First-principles data

Bi(SO3)F [P21/m] by r²SCAN shifted to the HSE06 gap with spin–orbit coupling → direct absorption edge (α = 1 μm⁻¹) 3.62 eV, calculated absorption onset energy minus bandgap 0.05 eV, direct absorption edge (α = 10 μm⁻¹) 4.72 eV, direct absorption coefficient at 589 nm 0.00 per μm, limiting efficiency of a 0.5-micrometre-thick solar cell based on the direct absorption spectrum 0.8 %
Sr(SH)I [No. 186] by r²SCAN+rVV10 shifted to the HSE06 gap → direct absorption edge (α = 1 μm⁻¹) 5.13 eV, calculated absorption onset energy minus bandgap 0.23 eV, direct absorption edge (α = 10 μm⁻¹) 5.60 eV, direct absorption coefficient at 589 nm 0.00 per μm, limiting efficiency of a 0.5-micrometre-thick solar cell based on the direct absorption spectrum 0.0 %
Be4H7F [No. 31] by r²SCAN shifted to the HSE06 gap → direct absorption edge (α = 1 μm⁻¹) 7.28 eV, calculated absorption onset energy minus bandgap 0.12 eV, direct absorption edge (α = 10 μm⁻¹) 7.83 eV, direct absorption coefficient at 589 nm 0.00 per μm, limiting efficiency of a 0.5-micrometre-thick solar cell based on the direct absorption spectrum 0.0 %
LiUCl4 [I41/a] by r²SCAN+U shifted to the HSE06 gap → direct absorption edge (α = 1 μm⁻¹) 3.50 eV, calculated absorption onset energy minus bandgap 0.09 eV, direct absorption edge (α = 10 μm⁻¹) 3.99 eV, direct absorption coefficient at 589 nm 0.00 per μm, limiting efficiency of a 0.5-micrometre-thick solar cell based on the direct absorption spectrum 1.2 %
HoTaO4 (holmium orthotantalate) [No. 15] by r²SCAN shifted to the HSE06 gap (remark: 4f levels left out) → direct absorption edge (α = 1 μm⁻¹) 6.03 eV, calculated absorption onset energy minus bandgap 0.28 eV, direct absorption edge (α = 10 μm⁻¹) 6.27 eV, direct absorption coefficient at 589 nm 0.00 per μm, limiting efficiency of a 0.5-micrometre-thick solar cell based on the direct absorption spectrum 0.0 %
KPbBiBr6 [No. 163] by r²SCAN shifted to the HSE06 gap with spin–orbit coupling → direct absorption edge (α = 1 μm⁻¹) 3.00 eV, calculated absorption onset energy minus bandgap 0.11 eV, direct absorption edge (α = 10 μm⁻¹) 3.23 eV, direct absorption coefficient at 589 nm 0.00 per μm, limiting efficiency of a 0.5-micrometre-thick solar cell based on the direct absorption spectrum 4.7 %
Rb4Al2S5 [No. 33] by r²SCAN+rVV10 shifted to the HSE06 gap → direct absorption edge (α = 1 μm⁻¹) 4.62 eV, calculated absorption onset energy minus bandgap 0.36 eV, direct absorption edge (α = 10 μm⁻¹) 5.14 eV, direct absorption coefficient at 589 nm 0.00 per μm, limiting efficiency of a 0.5-micrometre-thick solar cell based on the direct absorption spectrum 0.0 %
C4H9O3ReS [No. 19] by r²SCAN+rVV10 shifted to the HSE06 gap → direct absorption edge (α = 1 μm⁻¹) 3.61 eV, calculated absorption onset energy minus bandgap 0.07 eV, direct absorption edge (α = 10 μm⁻¹) 3.67 eV, direct absorption coefficient at 589 nm 0.00 per μm, limiting efficiency of a 0.5-micrometre-thick solar cell based on the direct absorption spectrum 0.8 %
NaIn2AcBr6 [No. 146] by r²SCAN+rVV10 shifted to the HSE06 gap → direct absorption edge (α = 1 μm⁻¹) 4.21 eV, calculated absorption onset energy minus bandgap 0.06 eV, direct absorption edge (α = 10 μm⁻¹) 4.30 eV, direct absorption coefficient at 589 nm 0.00 per μm, limiting efficiency of a 0.5-micrometre-thick solar cell based on the direct absorption spectrum 0.0 %
Pr3ReO8 [No. 14] by r²SCAN shifted to the HSE06 gap (remark: 4f levels left out) → direct absorption edge (α = 1 μm⁻¹) 3.17 eV, calculated absorption onset energy minus bandgap 0.08 eV, direct absorption edge (α = 10 μm⁻¹) 3.44 eV, direct absorption coefficient at 589 nm 0.00 per μm, limiting efficiency of a 0.5-micrometre-thick solar cell based on the direct absorption spectrum 2.8 %
Zn(H2PO2)2 [Pmma] by r²SCAN+rVV10 shifted to the HSE06 gap → direct absorption edge (α = 1 μm⁻¹) 5.99 eV, calculated absorption onset energy minus bandgap 0.23 eV, direct absorption edge (α = 10 μm⁻¹) 7.18 eV, direct absorption coefficient at 589 nm 0.00 per μm, limiting efficiency of a 0.5-micrometre-thick solar cell based on the direct absorption spectrum 0.0 %
K4BaBr6 [No. 63] by r²SCAN+rVV10 shifted to the HSE06 gap → direct absorption edge (α = 1 μm⁻¹) 5.61 eV, calculated absorption onset energy minus bandgap 0.10 eV, direct absorption edge (α = 10 μm⁻¹) 6.21 eV, direct absorption coefficient at 589 nm 0.00 per μm, limiting efficiency of a 0.5-micrometre-thick solar cell based on the direct absorption spectrum 0.0 %
C10H10ClN3O2S [No. 9] by r²SCAN+rVV10 shifted to the HSE06 gap → direct absorption edge (α = 1 μm⁻¹) 4.85 eV, calculated absorption onset energy minus bandgap 0.05 eV, direct absorption edge (α = 10 μm⁻¹) 4.87 eV, direct absorption coefficient at 589 nm 0.00 per μm, limiting efficiency of a 0.5-micrometre-thick solar cell based on the direct absorption spectrum 0.0 %
Ba5Y8Ni4O21 [No. 87] by r²SCAN+U shifted to the HSE06 gap → direct absorption edge (α = 1 μm⁻¹) 4.05 eV, calculated absorption onset energy minus bandgap 0.67 eV, direct absorption edge (α = 10 μm⁻¹) 5.39 eV, direct absorption coefficient at 589 nm 0.00 per μm, limiting efficiency of a 0.5-micrometre-thick solar cell based on the direct absorption spectrum 0.1 %
K2H7P3O9 [P-1] by r²SCAN shifted to the HSE06 gap → direct absorption edge (α = 1 μm⁻¹) 8.35 eV, calculated absorption onset energy minus bandgap 0.01 eV, direct absorption edge (α = 10 μm⁻¹) 8.62 eV, direct absorption coefficient at 589 nm 0.00 per μm, limiting efficiency of a 0.5-micrometre-thick solar cell based on the direct absorption spectrum 0.0 %
Li3SmBi2S6 [No. 12] by r²SCAN shifted to the HSE06 gap (remark: 4f levels left out) → direct absorption edge (α = 1 μm⁻¹) 3.13 eV, calculated absorption onset energy minus bandgap 0.44 eV, direct absorption edge (α = 10 μm⁻¹) 3.33 eV, direct absorption coefficient at 589 nm 0.00 per μm, limiting efficiency of a 0.5-micrometre-thick solar cell based on the direct absorption spectrum 3.0 %